| Crystal | Space group | Method | Result |
|---|---|---|---|
| Rh4Ir5 | I4/mmm | r2SCAN | nearest-neighbour spacing d(Ir–Ir) 2.68 Å; nearest-neighbour spacing d(Rh–Rh) 2.69 Å; nearest-neighbour bond length d(Rh–Ir) 2.70 Å |
| AmTe2O5Br | I4/mmm | r²SCAN+rVV10 | Te 5p electron count per atom (filled states) 1.9; band center ε_5p − E_VBM of occupied Te states -5.82 eV; Br 4p electron count per atom (filled states) 5.6; band center ε_4p − E_VBM of occupied Br states -2.18 eV; O 2p electron count per atom (filled states) 4.8; band center ε_2p − E_VBM of occupied O states -4.31 eV |